Calculated properties

## ZnMoN2 in P63mc
HSE06 results
calculated least direct gap: 2.04 eV

## tetragonal CsAgO (101) on top of hexagonal WSe2 (0001)
r2SCAN+rVV10 with HSE06 band edges results
valence offset (film less substrate): 0.483 eV
conduction offset (film less substrate): 1.80 eV

## a-Nb28.57O71.43, point defect Si_{Nb}, site average
r2SCAN results
remark: the same calculation in HSE06 failed its lab check; a learned potential made the glass
transition level above valence band (0/-1): 0.50 eV
transition level above valence band (-1/-2): 3.22 eV
transition level above valence band (-2/-3): 3.30 eV
transition level above valence band (-1/-3): 3.25 eV

## C10H13NO6 in P1
r2SCAN+rVV10 results
energy above hull: 175 meV/atom
cohesive energy: 4.81 eV/atom
density: 1.56 g/cm³

## CuAu-ordered CuInS2 in P-4m2
r2SCAN results
highest polar longitudinal frequency: 329 cm-1

## NaIrSe2 in P-3m1
rSCAN results
formation energy: -0.74 eV/atom

## HfCuGa in P6_3mc
r2SCAN results
bulk modulus: 137 GPa

## Ga3Al2N2P3 in R3m
r2SCAN results
remark: doubtful: differences from other cells or methods may come from unequal k-meshes, smearings or other settings; without LO-TO splitting
highest zone-center phonon frequency: 708 cm-1